We ran r²SCAN on Co₁₂Ta₂P₇ (space group P6̄) and found that its states at the Fermi level per eV per atom of its element (Ta 5d) is 0.69, its states at the Fermi level per eV per atom of its element (Co 3d) is 0.37 and its states at the Fermi level per eV per atom of its element (P 3p) is 0.11.